r2SCAN0 run on θ-Fe₄Al₁₃ finished: total spin moment = 0.33 μB/formula unit
r2SCAN+rVV10 run on BaCO3 [P63/m] finished: magnetic moment = 0.00 μB/formula unit
r2SCAN+U run on ScWO₄ [No. 2] (remark: the magnetic order is undecided) finished: total spin moment = 1.00 μB per formula unit
r2SCAN run on Ba₈AuZn₂ [No. 12] finished: net moment per formula unit = 0.56 μB
r2SCAN+D4 run on WAs2Te2 [P3m1] finished: net moment = 0.00 μB/formula unit
PBEsol run on CaCu5-type LaCo₅ [No. 191] finished: net magnetisation per formula unit = 6.69 Bohr magnetons
r2SCAN run on Dy₂Y₂Ir₃ [No. 199] (remark: 4f moments left out) finished: magnetic moment = 0.00 μB per formula unit
WC run on MnFePdNi [Pmmm] (remark: another spin order may be lower) finished: net moment per formula unit = 7.39 μB
r2SCAN run on Ag₂LaLuS₄ [No. 7] finished: net magnetisation per formula unit = 0.00 Bohr magnetons
r2SCAN+rVV10 run on LiZr2S4 [Fd-3m] finished: net moment per formula unit = 0.00 μB
r2SCAN run on FePdP [No. 129] finished: net magnetisation per formula unit = 0.00 Bohr magnetons
r2SCAN run on HoPd₂Tl [No. 225] (remark: 4f moments left out) finished: magnetic moment = 0.00 μB per formula unit
r2SCAN+U run on FeVO₃ [No. 148] finished: total magnetic moment = 3.0 μB/formula unit
r2SCAN run on VMoPt [P4/mmm] finished: total spin moment = 1.52 μB/formula unit
HSEsol run on Li₄AgI₅ [No. 82] finished: magnetic moment per formula unit = 0.00 μB
r2SCAN+rVV10 run on brannerite-type CdV₂O₆ finished: total magnetic moment per formula unit = 0.00 μB
r2SCAN+rVV10 run on Cs2AgBr4 [I4/mmm] finished: total spin moment = 0.00 μB/formula unit
r2SCAN+D4 run on Te₃Cl₂ [No. 14] finished: total spin moment = 0.00 μB per formula unit
r2SCAN+rVV10 run on Rb₂CuVS₄ [No. 70] finished: total magnetic moment = 0.00 μB per formula unit
r2SCAN run on Rb₂PaF₇ [No. 15] finished: net moment per formula unit = 0.00 μB
r2SCAN+rVV10 run on Mg₂Sn₂As₃P [No. 5] finished: total magnetic moment per formula unit = 0.00 μB
r2SCAN run on MnNi₃ [No. 194] finished: net magnetic moment = 5.49 μB/formula unit
r2SCAN+D4 run on MoBS3 [P-3m1] finished: net moment = 0.00 μB/formula unit
r2SCAN+rVV10 run on MgCdIn₂I₆ [No. 11] finished: total magnetic moment = 0.00 μB per formula unit